WC run on Mg2SiTe4 in I-42m finished: volume of the unit cell (14 atoms) = 462.8 Å³
GGA-PBEsol run on potassium chloride finished: volume of the unit cell (8 atoms) = 240.7 Å³
r²SCAN run on ZrIrCuIn in No. 216 finished: volume of the unit cell = 271.6 Å³, number of formula units Z = 4
HSE run on CuNb2Sb3 in P-4m2 finished: volume of the unit cell = 117.2 Å³, number of formula units Z = 1, volume per atom = 19.54 Å³
r²SCAN run on TiRu3B2 in No. 62 finished: volume of the unit cell = 805.0 Å³, number of atoms in the cell = 72
rev-vdW-DF2 run on Hf3S5Te in No. 156 finished: volume of the unit cell = 208.2 Å³, number of atoms in the cell = 9
GGA-PBEsol run on Co2PtNi2Al3 in No. 25 finished: volume of the unit cell = 94.63 Å³, number of atoms in the cell = 8, volume per atom = 11.83 Å³
r²SCAN run on Sm3Rh4Ge13 in No. 223 finished: volume of the unit cell (Z = 2) = 734.0 Å³
HSE run on Sr5NbN5 in Pbcm finished: volume of the unit cell (Z = 4) = 836.9 Å³
HSEsol run on K2Nb3Cl9 in No. 12 finished: volume of the unit cell (56 atoms) = 1440 Å³, volume per atom = 25.72 Å³
PET-OMat-S (machine-learned potential) run on Hf2PdNi3Al2 in No. 156 finished: volume of the unit cell (Z = 1) = 120.8 Å³
r²SCAN run on CeRhAs in No. 109 finished: volume of the unit cell (12 atoms) = 251.9 Å³
GGA-PBEsol run on CdZnO2 in No. 156 finished: volume of the unit cell (4 atoms) = 55.48 Å³
r2SCAN+rVV10 run on GaCH3Te in No. 149 finished: volume of the unit cell (12 atoms) = 191.4 Å³
rVV10 run on BaSrMg4Au2Ag2 in Amm2 finished: volume of the unit cell = 512.9 Å³, number of atoms in the cell = 20
r2SCAN+rVV10 run on Th2Se3S in No. 26 finished: volume of the unit cell = 294.5 Å³, number of formula units Z = 2, volume per atom = 24.54 Å³